HSE06 with spin–orbit coupling run on BeCN2 [I-4m2], electrons finished: maximum power factor per unit relaxation time (PF/τ) at room temperature = 12 ×10¹⁰ W/(m K² s), maximum power factor per unit relaxation time (PF/τ) at 600 K = 41 ×10¹⁰ W/(m K² s), maximum power factor per unit relaxation time (PF/τ) at 900 K = 86 ×10¹⁰ W/(m K² s)
PET-OMat-S (machine-learned potential) run on Ga5Al3Sb4As4 [Amm2, orthorhombic], +3% uniaxial strain along [100] finished: softest optical mode frequency at q = 0 (negative if unstable) = 51.08 1/cm
SevenNet-l3i5 (machine-learned potential) run on Pd2AgCu2In [P-6m2, hexagonal] finished: modulus of rigidity (Hill average) = 22.29 GPa, VRH Young's modulus = 63.17 GPa, stiffness matrix element C11 = 175.9 GPa, stiffness matrix element C12 = 141.5 GPa, stiffness matrix element C13 = 77.24 GPa, stiffness matrix element C33 = 205.1 GPa
HSE06 with spin-orbit coupling where it matters, at 300 K run on Ba2SrUO6 [R-3, rhombohedral] finished: density of states effective mass for electrons mde with the HSE06 hybrid functional = 42.70 m₀
mBEEF run on Mn2FePb [P4/mmm, tetragonal] finished: DOS within ~0.4 eV of EF = 0.691 states/eV per atom, spin polarisation in the vicinity of the Fermi level = -46.02 %, maximum site-projected spin moment = 3.945 μB
HSE06 run on AlN, nitrogen-site sulfur complexed with a missing aluminum atom (S_N–v_Al) (remark: S_N–v_Al can rearrange into a lower defect; shallow levels aren't counted) finished: highest thermodynamically stable charge state = 1 e, lowest stable charge state q_min = -2 e
r²SCAN+U run on BaMn3(P2O7)2 [P21/c] finished: 5p-projected electron count per Ba site in the occupied bands = 6.0, Ba 5p-band center vs. VBM (occupied states) = -11.40 eV, 3d-projected electron count per Mn site in the occupied bands = 5.2, Mn 3d-band center vs. VBM (occupied states) = -2.13 eV, 3p-projected electron count per P site in the occupied bands = 1.1, P 3p-band center vs. VBM (occupied states) = -6.50 eV
r²SCAN run on ordered Mn2Ga0.5Al0.5 [P-1, triclinic], neutral missing manganese atom (v_Mn), site 2i at 0.17 0.84 0.5, Mn-rich finished: E_f (unrelaxed) = 1.47 eV, change in net magnetisation = 4 μB
r²SCAN+D3(BJ)-ATM run on ordered Sr0.25Ca0.75S [Cmmm, orthorhombic] finished: static dielectric constant = 10.7
HSE06 run on Ac2CoSnO6 [C2/m] finished: calculated energy gap = 3.90 eV
r²SCAN+rVV10 run on C13H8N4O [P-1, triclinic] finished: shortest H–N distance = 1.01 angstrom, shortest C–H distance = 1.08 angstrom, shortest C–N distance = 1.15 angstrom, shortest C–O distance = 1.35 angstrom, minimum C–C interatomic distance = 1.38 angstrom
GGA-PBEsol run on In2GaAlSb4 [Pmm2, orthorhombic] (remark: without LO-TO splitting) finished: top zone-centre optical mode = 309 1/cm